r²SCAN+rVV10 with HSE06 band edges gives an As substitutional on Se in ZrSe$_{3}$ (P2$_{1}$/m, monoclinic) (Wyckoff position 2e (0.61, 0.25, 0.83), at the chemical potential limit most favorable to the defect) a defect formation energy of the +3 charge state for E$_{F}$ at the valence band edge of 1.29 eV, a defect formation energy of the +2 charge state for E$_{F}$ at the valence band edge of 1.19 eV, a defect formation energy of the +1 charge state for E$_{F}$ at the valence band edge of 1.11 eV, a defect formation energy of the 0 charge state for E$_{F}$ at the valence band edge of 1.15 eV and a defect formation energy of the -1 charge state for E$_{F}$ at the valence band edge of 1.65 eV.
r²SCAN with HSE06 band edges gives antisite Ge on the Cd sublattice in Cd$_{2}$GeSiP$_{4}$ (I$\bar{4}$, tetragonal) (2a site at x = 0, y = 0, z = 0, growth conditions giving the lowest defect formation energy) a defect formation energy of the +2 charge state for E$_{F}$ at the valence band edge of -0.62 eV, a defect formation energy of the +1 charge state for E$_{F}$ at the valence band edge of 0.23 eV, a defect formation energy of the 0 charge state for E$_{F}$ at the valence band edge of 1.36 eV, a defect formation energy of the -1 charge state for E$_{F}$ at the valence band edge of 3.58 eV, a defect formation energy of the -3 charge state for E$_{F}$ at the valence band edge of 7.78 eV and a defect formation energy of the -4 charge state for E$_{F}$ at the valence band edge of 10.11 eV.
r²SCAN+rVV10 with HSE06 band edges gives a Sb-site vacancy in CdAl$_{4}$Sb$_{4}$S (R3m, rhombohedral) (3a site at x = 0, y = 0, z = 0.95, growth conditions giving the lowest defect formation energy) (remark: further charges may be stable) a defect formation energy of the -3 charge state for E$_{F}$ at the valence band edge of 6.75 eV.
r²SCAN with HSE06 band edges predicts that a F-site vacancy in ZrF$_{4}$ (P2$_{1}$/c, monoclinic) (Wyckoff position 4e (0.14, 0.66, 0.52), at the chemical potential limit most favorable to the defect) has a defect formation energy of the +1 charge state for E$_{F}$ at the valence band edge of -6.32 eV and a defect formation energy of the 0 charge state for E$_{F}$ at the valence band edge of 0.66 eV.
r²SCAN with HSE06 band edges predicts that antisite C on the Si sublattice in SiC (P3m1, trigonal) (1b site (1/3, 2/3, 0.6), under the growth conditions most favorable for the defect) has a defect formation energy of the +1 charge state for E$_{F}$ at the valence band edge of 3.55 eV and a defect formation energy of the 0 charge state for E$_{F}$ at the valence band edge of 3.28 eV.
r²SCAN+rVV10 with HSE06 band edges gives Mg on Ga's site in Sr2GaSiP (P21/m) (in the growth that favours it most) a defect formation energy of the +1 charge state for E$_{F}$ at the valence band edge of 1.94 eV, a defect formation energy of the 0 charge state for E$_{F}$ at the valence band edge of 1.16 eV and a defect formation energy of the -1 charge state for E$_{F}$ at the valence band edge of 1.17 eV.
r²SCAN with HSE06 band edges gives antisite S on the Se sublattice in CuAlSeS (I2$_{1}$2$_{1}$2$_{1}$, orthorhombic) (under the most favorable growth conditions for the defect) a defect formation energy of the 0 charge state for E$_{F}$ at the valence band edge of 0.02 eV, a defect formation energy of the -1 charge state for E$_{F}$ at the valence band edge of 3.12 eV and a defect formation energy of the -2 charge state for E$_{F}$ at the valence band edge of 5.45 eV.
r²SCAN with HSE06 band edges predicts that the O self-interstitial in Bi$_{12}$GeO$_{20}$ (I23, cubic) (under the most favorable growth conditions for the defect) (remark: further charges may be stable) has a defect formation energy of the +1 charge state for E$_{F}$ at the valence band edge of 1.42 eV, a defect formation energy of the 0 charge state for E$_{F}$ at the valence band edge of 2.42 eV, a defect formation energy of the -1 charge state for E$_{F}$ at the valence band edge of 3.82 eV and a defect formation energy of the -2 charge state for E$_{F}$ at the valence band edge of 5.32 eV.
r²SCAN+rVV10 with HSE06 band edges gives a Te-site vacancy in AgCuInGaTe$_{4}$ (I$\bar{4}$, tetragonal) (under the most favorable growth conditions for the defect) a defect formation energy of the +2 charge state for E$_{F}$ at the valence band edge of 1.98 eV, a defect formation energy of the 0 charge state for E$_{F}$ at the valence band edge of 1.91 eV and a defect formation energy of the -2 charge state for E$_{F}$ at the valence band edge of 3.42 eV.
r²SCAN with HSE06 band edges predicts that antisite Al on the N sublattice in B1 AlN (under the most favorable growth conditions for the defect) (remark: further charges may be stable) has a defect formation energy of the +3 charge state for E$_{F}$ at the valence band edge of 4.09 eV, a defect formation energy of the +2 charge state for E$_{F}$ at the valence band edge of 7.08 eV, a defect formation energy of the +1 charge state for E$_{F}$ at the valence band edge of 10.06 eV, a defect formation energy of the 0 charge state for E$_{F}$ at the valence band edge of 13.47 eV, a defect formation energy of the -1 charge state for E$_{F}$ at the valence band edge of 16.99 eV and a defect formation energy of the -2 charge state for E$_{F}$ at the valence band edge of 21.10 eV.
r²SCAN with HSE06 band edges predicts that a Sn substitutional on Bi in BaBi$_{2}$O$_{6}$ (P$\bar{3}$1m, trigonal) (chemical potentials set by the host's decomposition products) has a defect formation energy of the 0 charge state for E$_{F}$ at the valence band edge of 1.48 eV and a defect formation energy of the -1 charge state for E$_{F}$ at the valence band edge of 2.96 eV.
r²SCAN with HSE06 band edges gives Cl on O's site in InAlO3 (P63/mmc) (site 4f at 1/3 2/3 0.09, in the growth that favours it most) a defect formation energy of the +1 charge state for E$_{F}$ at the valence band edge of 0.08 eV and a defect formation energy of the 0 charge state for E$_{F}$ at the valence band edge of 4.09 eV.
r²SCAN with HSE06 band edges predicts that the H interstitial in Hf$_{2}$(CN$_{2}$)N$_{2}$ (P$\bar{3}$m1, trigonal) (under the most favorable growth conditions for the defect) has a defect formation energy of the +1 charge state for E$_{F}$ at the valence band edge of -0.44 eV and a defect formation energy of the -1 charge state for E$_{F}$ at the valence band edge of 3.81 eV.
r²SCAN with HSE06 band edges predicts that an O-site vacancy in Ba$_{6}$SrZr(BO$_{3}$)$_{6}$ (R$\bar{3}$, rhombohedral) (Wyckoff site 18f, x = 0.01, y = 0.26, z = 0.2, optimal growth conditions for forming this defect) has a defect formation energy of the +2 charge state for E$_{F}$ at the valence band edge of -5.42 eV, a defect formation energy of the +1 charge state for E$_{F}$ at the valence band edge of -1.26 eV, a defect formation energy of the 0 charge state for E$_{F}$ at the valence band edge of 2.00 eV and a defect formation energy of the -1 charge state for E$_{F}$ at the valence band edge of 7.33 eV.
r²SCAN with HSE06 band edges gives a Mg substitutional on Cu in Cu$_{2}$SiSeS$_{2}$ (Imm2, orthorhombic) (under the most favorable growth conditions for the defect) a defect formation energy of the +1 charge state for E$_{F}$ at the valence band edge of 0.30 eV, a defect formation energy of the 0 charge state for E$_{F}$ at the valence band edge of 1.52 eV and a defect formation energy of the -1 charge state for E$_{F}$ at the valence band edge of 2.79 eV.
r²SCAN with HSE06 band edges gives a Zn substitutional on Mg in alpha-PbO2-type MgF$_{2}$ (under the most favorable growth conditions for the defect) (remark: further charges may be stable) a defect formation energy of the +1 charge state for E$_{F}$ at the valence band edge of -2.17 eV, a defect formation energy of the -1 charge state for E$_{F}$ at the valence band edge of 9.58 eV and a defect formation energy of the -2 charge state for E$_{F}$ at the valence band edge of 18.99 eV.
r²SCAN with HSE06 band edges gives interstitial O in SrSeO3 (P21/m) (in the growth that favours it most) a defect formation energy of the +1 charge state for E$_{F}$ at the valence band edge of 1.90 eV, a defect formation energy of the 0 charge state for E$_{F}$ at the valence band edge of 2.62 eV, a defect formation energy of the -1 charge state for E$_{F}$ at the valence band edge of 4.62 eV and a defect formation energy of the -2 charge state for E$_{F}$ at the valence band edge of 8.05 eV.
r²SCAN with HSE06 band edges predicts that antisite Li on the Zn sublattice in LiZn(CO$_{3}$)(OH) (Pmn2$_{1}$, orthorhombic) (under the most favorable growth conditions for the defect) (remark: further charges may be stable) has a defect formation energy of the 0 charge state for E$_{F}$ at the valence band edge of 1.25 eV and a defect formation energy of the -1 charge state for E$_{F}$ at the valence band edge of 3.41 eV.
r²SCAN with HSE06 band edges gives an O substitutional on Te in marcasite-type OsTe$_{2}$ (under the most favorable growth conditions for the defect) (remark: further charges may be stable) a defect formation energy of the +3 charge state for E$_{F}$ at the valence band edge of 3.48 eV, a defect formation energy of the +2 charge state for E$_{F}$ at the valence band edge of 3.42 eV, a defect formation energy of the +1 charge state for E$_{F}$ at the valence band edge of 3.52 eV, a defect formation energy of the 0 charge state for E$_{F}$ at the valence band edge of 3.48 eV, a defect formation energy of the -1 charge state for E$_{F}$ at the valence band edge of 4.42 eV and a defect formation energy of the -3 charge state for E$_{F}$ at the valence band edge of 6.70 eV.
r²SCAN with HSE06 band edges predicts that the H interstitial in Zn$_{2}$SnSiP$_{4}$ (I$\bar{4}$, tetragonal) (under the most favorable growth conditions for the defect) has a defect formation energy of the +1 charge state for E$_{F}$ at the valence band edge of 0.66 eV and a defect formation energy of the -1 charge state for E$_{F}$ at the valence band edge of 3.21 eV.
r²SCAN with HSE06 band edges gives a Zr-site vacancy in CuInZrSe$_{3}$ (Cmcm, orthorhombic) (under the most favorable growth conditions for the defect) a defect formation energy of the 0 charge state for E$_{F}$ at the valence band edge of 2.62 eV, a defect formation energy of the -1 charge state for E$_{F}$ at the valence band edge of 2.62 eV, a defect formation energy of the -2 charge state for E$_{F}$ at the valence band edge of 2.63 eV, a defect formation energy of the -3 charge state for E$_{F}$ at the valence band edge of 2.64 eV and a defect formation energy of the -4 charge state for E$_{F}$ at the valence band edge of 2.66 eV.
r²SCAN with HSE06 band edges gives a F substitutional on O in t-LaNbO$_{4}$ (under the most favorable growth conditions for the defect) a defect formation energy of the +1 charge state for E$_{F}$ at the valence band edge of -2.97 eV and a defect formation energy of the 0 charge state for E$_{F}$ at the valence band edge of 1.31 eV.
r²SCAN with HSE06 band edges predicts that V vacancy in Zn4V2O9 (P21) (site 2a at 0.14 0.17 0.0, in the growth that favours it most) (remark: further charges may be stable) has a defect formation energy of the -5 charge state for E$_{F}$ at the valence band edge of 17.40 eV.
r²SCAN with HSE06 band edges predicts that a Sb-site vacancy in Ti$_{2}$FePtSb$_{2}$ (I$\bar{4}$2d, tetragonal) (under the most favorable growth conditions for the defect) has a defect formation energy of the +2 charge state for E$_{F}$ at the valence band edge of 3.28 eV, a defect formation energy of the 0 charge state for E$_{F}$ at the valence band edge of 4.31 eV, a defect formation energy of the -1 charge state for E$_{F}$ at the valence band edge of 5.00 eV, a defect formation energy of the -2 charge state for E$_{F}$ at the valence band edge of 5.79 eV and a defect formation energy of the -3 charge state for E$_{F}$ at the valence band edge of 6.82 eV.